First-principles data

Formula, Space group, Functional, Result
monoclinic Rb2YBiS4, P2/m, r²SCAN+rVV10, energy above hull 0.0 meV/atom; cohesive energy 4.17 eV/atom; density 4.48 g/cm³; formation energy with spin-orbit coupling -1.515 eV/atom
tetragonal Hg2SiTe4, I-4, r²SCAN+rVV10, energy above hull 0.0 meV/atom; cohesive energy 2.48 eV/atom; density 6.96 g/cm³; formation energy with spin-orbit coupling -0.153 eV/atom
monoclinic Li2MnRuO6, C2, r²SCAN+U, energy above hull 79 meV/atom; density 4.25 g/cm³
monoclinic AgTiVO5, C2/c, DFT-r2SCAN, energy above hull 27 meV/atom; cohesive energy 5.68 eV/atom; density 4.73 g/cm³